Formula, Space group, Case, Method, Result
monoclinic Cu3PSSe3, Cm, -, Boltzmann equation in the hybrid HSE06, "share of the lattice thermal conductivity that is tunnelling between modes at 300 K by the Boltzmann equation in HSE06 6.00 %; ratio of the best direction's lattice thermal conductivity to the worst's at 300 K by the Boltzmann equation in HSE06 1.27; lattice thermal conductivity in its worst direction at 300 K by the Boltzmann equation in HSE06 1.82 W/(m K); mean width of the phonons, as a share of their frequency, at 300 K by the Boltzmann equation in HSE06 5.10 %; mean lattice thermal conductivity in HSE06 at 300 K 2.13 W/(m K)"
RbBi(SCN)4, P21212, -, r²SCAN, refractive indices for light polarised (along a) 1.785; refractive indices for light polarised (along b) 2.131; refractive indices for light polarised (along c) 2.044
trigonal BaMgPd2Zn2, P-3m1, under biaxial strain of +0.5% in the (11-20) plane, r²SCAN, lattice constant a 4.443 Å; lattice constant c 7.621 Å; density 6.473 g/cm³; mean distance to the nearest neighbour 2.774 Å; shortest distance from Pd to its first shell of neighbours 2.556 Å; longest distance from Pd to its first shell of neighbours 2.889 Å
cubic AgCa3O4, Pm-3m, -, r²SCAN, calculated band gap 0.00 eV